First-principles data

K4ZnAs2 (R-3m) by G0W0@r2SCAN → calculated band gap by G0W0 1.96 eV
Br3HSc2 (C2/m) by r2SCAN+rVV10 → mean Bader charge (Sc) 1.52 e, mean Bader charge (H) -0.87 e, mean Bader charge (Br) -0.73 e
BiMgO3 (P21/c), holes by HSE06 with spin–orbit coupling → highest power factor over relaxation time (300 K) 14 ×10¹⁰ W/(m K² s), highest power factor over relaxation time (600 K) 25 ×10¹⁰ W/(m K² s), highest power factor over relaxation time (900 K) 30 ×10¹⁰ W/(m K² s)
AsPRh3 (I212121), +2.4% equibiaxial strain in (100), other strain components zero by GGA-PBEsol → lowest optical phonon at the zone centre (negative if imaginary) -71.46 cm⁻¹